DFT results

crystal; symmetry; theory; result
YbBeF4; Pnna; hybrid DFT (HSE06); "conventional cell volume (Z = 4) 296.2 Å³; volume per atom 12.34 Å³"
ZnNi3; #139; DFT (r2SCAN); "conventional cell volume 264.0 Å³; number of formula units Z 6"
Sr6AsN; #12; DFT (r2SCAN); "conventional cell volume 640.4 Å³; number of atoms in the cell 16"
RuO2H; #31; DFT (r2SCAN); "conventional cell volume 66.96 Å³; number of formula units Z 2"
CaPbS2; C2/m; DFT (PBEsol); "conventional cell volume 580.7 Å³; number of atoms in the cell 24"
OsNiLiO4; #74; r2SCAN+U; conventional cell volume (Z = 4) 304.9 Å³
CaSiO3; Cmcm; DFT (r2SCAN); "conventional cell volume 792.0 Å³; number of atoms in the cell 60; volume per atom 13.20 Å³"
Ni3Si2; #59; DFT (r2SCAN); "conventional cell volume 114.4 Å³; number of formula units Z 2"